Calculated properties

crystal	symmetry	case	lab value	method	remark	result
TiO2-II	Pbcn	temperature: 300	-	r²SCAN	-	largest principal value of the r2SCAN BTE lattice thermal conductivity tensor at room temperature 9.09 W/m-K; direction-averaged phonon thermal conductivity of the isotopically pure crystal at room temperature from the Boltzmann transport equation with r2SCAN 7.66 W/m-K; four-phonon scattering fraction for heat-carrying modes at room temperature from the Boltzmann transport equation with r2SCAN 7 %; MFP below which phonons contribute 50% of κ_lat at room temperature (r²SCAN, BTE) 21.2 nm
orthorhombic Cs2 S2 Te1	Cmc21	-	-	a fit to the RPA's screening (on r2SCAN's bands)	-	screening parameter μ 1.16 Å⁻¹
orthorhombic Br2 Cd1	Cmcm	-	Br2 Cd1 (R-3m): band gap = 4.5 eV	HSE06+D3	-	calculated bandgap 3.65 eV
trigonal Ca2 I2 Pd1	P-3m1	-	-	r2SCAN+rVV10	-	V/N 33.4 Å³ per atom
In2 O5 Zn2	-	freestanding sheet	-	HSE06@PBE	-	calculated bandgap 2.90 eV
hexagonal TaB2	-	at 3 GPa	-	GGA-PBE	without LO-TO splitting	highest optical phonon frequency at Γ 803 cm⁻¹
Rb2SiSeS2	C2/m	-	-	r2SCAN+rVV10	-	density 3.10 g cm⁻³; cohesive energy 3.82 eV atom⁻¹
orthorhombic Lu1 Mg1 Sc1 Se4	Imma	-	-	r²SCAN	-	calculated bandgap 1.64 eV